Computed values

compound; space group; case; theory; temperature coefficient of the phonon-limited resistivity at room temperature (r2SCAN, with any spin-orbit correction) [% per K]
HfAs; Fm-3m; spin-orbit: if heavy; Ziman's formula (on r2SCAN's electron-phonon coupling, with PBEsol's spin-orbit correction); 0.340
Hf2AlGe3; Amm2; -; Ziman's formula (on r2SCAN's electron-phonon coupling, with PBEsol's spin-orbit correction); 0.368